DFT results

| formula | space group | functional | result |
|---|---|---|---|
| InTl2 | #139 | DFT-PBEsol | cell volume (6 atoms) 165.2 Å³ |
| AuCu3-type LaPb3 | - | DFT-PBEsol | unit cell volume (4 atoms) 115.9 Å³; volume per atom 28.96 Å³ |
| V3PtBe8 | P3m1 | DFT (r2SCAN) | volume of the unit cell 116.9 Å³; number of atoms in the cell 12; volume per atom 9.740 Å³ |
| Be | P63/mmc | r2SCAN+D4 | unit cell volume 15.72 Å³; number of atoms in the cell 2 |
| LaIrGe3 | #107 | DFT-PBE | unit cell volume 203.7 Å³; number of atoms in the cell 10 |
| Pb4S3Te | #166 | DFT-PBEsol | volume of the unit cell (hexagonal axes, 24 atoms) 658.9 Å³; volume per atom 27.46 Å³ |
| C2H8Li2N8O8 | #15 | r2SCAN+rVV10 | volume of the conventional unit cell 980.0 Å³; number of atoms in the cell 112 |
| La3AlS6 | #36 | r2SCAN+rVV10 | conventional cell volume (Z = 4) 1034 Å³ |